Calculated properties

r2SCAN+rVV10 run on triclinic C10H13NO3 in P-1 finished: average Bader volume of C = 9.9 Å^3, average Bader volume of H = 4.7 Å^3, average Bader volume of O = 17.8 Å^3, average Bader volume of N = 9.3 Å^3
r2SCAN on a learned potential's paths run on SrHfO3 in Pnma, O migration by the vacancy mechanism, charge: -2, path: the easiest finished: migration energy = 0.66 eV
rVV10 run on rhombohedral SiCl3 in R-3 finished: lowest Γ-point phonon frequency excluding acoustic modes (imaginary reported as negative) = 36.54 cm-1
r2SCAN meta-GGA run on monoclinic Cu2SiS3 finished: C44 = 32.7 GPa, C55 = 30.0 GPa, C66 = 38.9 GPa, C15 = -2.5 GPa, C25 = 0.7 GPa, C35 = 1.0 GPa
r2SCAN meta-GGA run on orthorhombic Y3Zn9Al2 in Immm finished: N(EF) = 0.38 per eV per atom
r2SCAN shifted to the HSE06 gap run on tetragonal ThAl4C4 in I4/m finished: refractive index perpendicular to the c axis at 589 nm = 3.26, index of refraction along c at a wavelength of 589 nm = 3.32
r2SCAN meta-GGA run on monoclinic Sr3Zr4N7 in P2_1/m finished: ΔHf = -1.60 eV/atom
r2SCAN+rVV10 run on Ba2Cd2Sb3 in C2/m, (010) surface, ending in Ba2Cd2Sb3 over Ba2Cd2Sb3, from the bulk band edges finished: valence band maximum below the vacuum level = 3.51 eV